With r2SCAN, we obtain for SnSc2C (P63/mmc) a volume of the conventional unit cell of 146.4 Å³ and a number of atoms in the cell of 8. With PET-OMat-S (machine-learned potential), we obtain for Sc4Pt3In (R-3m) a volume of the conventional unit cell (hexagonal axes, 24 atoms) of 458.3 Å³. Calculations on Mg5Sr (P6/mmm) with r2SCAN yield a volume of the conventional unit cell (6 atoms) of 166.3 Å³. Calculations on ordered MnP0.25Sb0.5As0.25 (Pm) with PBEsol yield a volume of the conventional unit cell (8 atoms) of 120.8 Å³. Calculations on MgPbO2 (P4mm) with LDA yield a volume of the conventional unit cell (Z = 1) of 67.15 Å³ and a volume per atom of 16.79 Å³. Calculations on SnMg2 (P-62m) with r2SCAN yield a volume of the conventional unit cell of 213.2 Å³ and a number of formula units Z of 3. Calculations on Co3Ni3S8 (R-3m) with r2SCAN yield a volume of the conventional unit cell (hexagonal axes) of 638.4 Å³, a number of atoms in the cell of 42 and a volume per atom of 15.20 Å³. Calculations on Au2Nb (P6/mmm) with PET-MAD-S 1.6 (machine-learned potential) yield a volume of the conventional unit cell (Z = 1) of 51.77 Å³.